{"compound": "trigonal Mn3Co5Pd2", "space_group": "#156", "method": "PET-OMat-S (machine-learned potential)", "unit cell volume [Å³]": 117.2, "number of atoms in the cell": 10}
{"compound": "tetragonal Hf3ZrO8", "space_group": "#121", "method": "HSE06 hybrid DFT", "unit cell volume [Å³]": 265.9, "number of formula units Z": 2, "volume per atom [Å³]": 11.08}
{"compound": "AgPt5", "space_group": "P4/mmm", "method": "MACE-MPA-0 (machine-learned potential)", "unit cell volume (Z = 1) [Å³]": 95.96}
{"compound": "C11H15CuCl2N2O2", "space_group": "P1", "method": "r2SCAN+D3(BJ)", "unit cell volume (33 atoms) [Å³]": 317.3}
{"compound": "ZnNi4O8", "space_group": "C2/m", "method": "r2SCAN+U", "unit cell volume [Å³]": 267.8, "number of formula units Z": 2}
{"compound": "orthorhombic GaAlPSb", "space_group": "#25", "method": "PET-OMAD-S (machine-learned potential)", "unit cell volume [Å³]": 96.94, "number of atoms in the cell": 4}
{"compound": "tetragonal Rb2InH5", "space_group": "#123", "method": "PET-OMAD-S (machine-learned potential)", "unit cell volume [Å³]": 151.4, "number of formula units Z": 1}
{"compound": "monoclinic Li4ZnWO6", "space_group": "#12", "method": "HSE06 hybrid DFT", "unit cell volume (Z = 2) [Å³]": 214.1}
{"compound": "monoclinic MnCr2Co3", "space_group": "#12", "method": "MACE-MPA-0 (machine-learned potential)", "unit cell volume (12 atoms) [Å³]": 131.2, "volume per atom [Å³]": 10.94}
{"compound": "rhombohedral Pb4CdSTe4", "space_group": "#166", "method": "DFT (PBEsol)", "unit cell volume (hexagonal axes, Z = 3) [Å³]": 912.0}
{"compound": "cubic gold diantimonide", "space_group": "#225", "method": "r2SCAN meta-GGA", "unit cell volume (12 atoms) [Å³]": 319.9}
{"compound": "cubic Ir2B", "space_group": "#225", "method": "DFT (PBEsol)", "unit cell volume (12 atoms) [Å³]": 147.4}